First-principles data

- Au₃Pd (Pmm2): PET-MAD-S 1.6 (machine-learned potential) cell volume V 68.51 Å³, number of atoms in the cell 4, volume per atom 17.13 Å³
- TaReSi (Ima2): GGA-PBEsol cell volume V (Z = 12) 532.1 Å³
- SiGe (Pmma): Tersoff (force field) cell volume V 85.10 Å³, number of formula units Z 2, volume per atom 21.27 Å³
- CdHgZnSe₃ (C222): Stillinger-Weber (force field) cell volume V (24 atoms) 625.9 Å³
- Ru₉Pt (P-6m2): SevenNet-0 (machine-learned potential) cell volume V 142.4 Å³, number of atoms in the cell 10, volume per atom 14.24 Å³
- Ba₂ZrTiO₆ (Pmm2): GGA-PBE cell volume V 142.7 Å³, number of formula units Z 1
- Sr₂Cu₃InGa₄ (P-4m2): r²SCAN cell volume V (Z = 1) 199.1 Å³
- AsPS₂Br₄ (P1): r2SCAN+D4 cell volume V (Z = 1) 264.6 Å³
- BiHfF₇ (P2₁): r²SCAN cell volume V 293.2 Å³, number of formula units Z 2
- HfV3O8 (Pca21): r2SCAN+U cell volume V (Z = 4) 489.6 Å³
- Pd₉Ga₂Sn (P4/mmm): r²SCAN cell volume V 181.4 Å³, number of formula units Z 1
- ordered CdSe₀.₅Te₀.₅ (P3m1): MS2 cell volume V 125.2 Å³, number of atoms in the cell 4